Calculated properties

## VGa₂Al in I4̄m2, No. 119
r²SCAN+rVV10 results
unit cell volume (8 atoms): 113.8 Å³

## Pb₁₅GdPS₁₅ in I4mm, No. 107
HSEsol results
cell volume (64 atoms): 1642 Å³

## In₂Ga₆Se₇S in Cm, No. 8
rVV10 results
unit cell volume: 851.5 Å³
number of atoms in the cell: 32

## NaNb₂O₅ in Cmmm, No. 65
DFT (PBEsol) results
unit cell volume: 193.8 Å³
number of formula units Z: 2

## Zr₂NbGe₂ in Cmmm, No. 65
r2SCAN meta-GGA results
unit cell volume: 374.0 Å³
number of atoms in the cell: 20

## KAuS₅ in Ibam, No. 72
DFT (PBE) results
cell volume V: 1557 Å³
number of formula units Z: 8

## TbIr2Si2 in I4/mmm
PET-OMat-S (machine-learned potential) results
conventional cell volume: 166.6 Å³
number of formula units Z: 2

## CdHgS₂ in P4/mmm, No. 123
MACE-MPA-0 (machine-learned potential) results
volume of the conventional unit cell: 85.97 Å³
number of formula units Z: 1
volume per atom: 21.49 Å³

## fluorite-type NiSi₂
DFT (PBE) results
conventional cell volume (Z = 4): 161.9 Å³
volume per atom: 13.49 Å³

## ScGaAlN3 in P3m1
r²SCAN+rVV10 results
volume of the conventional unit cell: 57.99 Å³
number of atoms in the cell: 6
volume per atom: 9.665 Å³

## ScZr₅O₉Se₂F in Pmm2, No. 25
r2SCAN meta-GGA results
volume of the unit cell: 239.6 Å³
number of atoms in the cell: 18

## CoPd₄Be₅ in P4/mmm, No. 123
r2SCAN meta-GGA results
volume of the unit cell: 105.6 Å³
number of formula units Z: 1